First-principles data

Formula, Symmetry, Case, Method, Remark, Result
Ni2In-type MnNiGa, -, -, DFT (r2SCAN), -, plasma frequency 5.99 eV; rms band velocity at the Fermi level 6.73 ×10⁵ m/s; λ × ρ0 9.66 ×10⁻¹⁶ Ω m²; lowest plasma frequency ωp 5.90 eV; maximum plasma energy ħω_p 6.18 eV; ρ0λ along the best axis 8.41 ×10⁻¹⁶ Ω m²
C15b MgPrNi₄, -, "neutral Ni-on-Mg antisite defect, cell size N_atoms = 24", DFT (PBEsol), -, average DOS within approximately ±0.4 eV of the Fermi level 1.906 states/eV per atom; spin polarization P close to the Fermi level 69.28 %; total magnetization of the cell 3.135 Bohr magnetons; largest local spin magnetic moment μ_spin 1.590 Bohr magnetons
Ga₇AlSb₈, #216, holes, r²SCAN + spin-orbit coupling, "The undoped crystal's own electrons and holes change the coefficient by 10 μV/K or more up to 10¹⁸ per cm³ at 600 K and up to 10¹⁹ at 900 K, and the second set's often at heavier doping and lower temperature too. Those values, of which some even have their sign reversed, hang on the gap, and on giving electrons and holes the same relaxation time. r2SCAN usually makes a gap too narrow. HSE06 gives these bands a gap of 0.76 eV", maximum S²σ/τ at 300 K for abs(S) ≥ 100 μV/K 4.2 ×10¹⁰ W/(m K² s); maximum S²σ/τ at 600 K for abs(S) ≥ 100 μV/K 14 ×10¹⁰ W/(m K² s); maximum S²σ/τ at 900 K for abs(S) ≥ 100 μV/K 33 ×10¹⁰ W/(m K² s)
La₃Tl₃Se₂STe₃, #8, -, MS0, -, volume per atom 34.7 Å³/atom
YMg3Pd2, P6/mmm, -, DFT (r2SCAN), -, optical absorption per unit volume of a small spherical particle in water between 400 and 700 nm 31 μm²/μm³; optical absorption per unit volume of a small spherical particle in water between 700 and 1350 nm 3.7 μm²/μm³
perovskite GdVO₃, -, "neutral Gd vacancy, Gd-rich", r²SCAN+U, -, total magnetic moment change ΔM -4 Bohr magnetons
NbCo4Ti5, P4/mmm, at 9 GPa, DFT (r2SCAN), -, volume per atom 13.5 Å³/atom
CuNiPdO₄, #74, -, r²SCAN+U, -, 3d-projected electron count per Cu site in the occupied bands 9.2; occupied Cu 3d band center relative to the valence band maximum -3.91 eV; 3d-projected electron count per Ni site in the occupied bands 8.2; occupied Ni 3d band center relative to the valence band maximum -3.14 eV; 4d-projected electron count per Pd site in the occupied bands 7.9; occupied Pd 4d band center relative to the valence band maximum -4.58 eV